Computed values

ZnMn2O4 (I41/amd) | HSEsol | spin moment per Mn atom 3.27 μ_B